Simulation summary

Calculations on CrB-type LaGa in Cmcm with HSE yield a formation energy of -0.70 eV/atom. Calculations on Ca2 Rh2 Zn1 in Immm with GGA-PBEsol yield a formation energy of -0.41 eV/atom. Calculations on Cd1 Cu2 Se2 Si1 Te2 in Fmm2 with r²SCAN yield a formation energy of -0.34 eV/atom. Calculations on Mg4 Rh1 in Pbam with r²SCAN yield a formation energy of -0.19 eV/atom. With r²SCAN, we obtain for Ag4 Ca1 F6 in P1 a formation energy of -1.95 eV/atom. Calculations on Ti3TaZn2C2 in P3m1 with GGA-PBEsol yield a formation energy of -0.56 eV/atom. Calculations on Ca1 Pd1 Sn1 in P-62m with r²SCAN yield a formation energy of -0.81 eV/atom. With BEEF-vdW, we obtain for HfZrTi2S4Se4 in C2/m (remark: doubtful: it includes the strain energy of another functional's geometry) a formation energy of -1.28 eV/atom.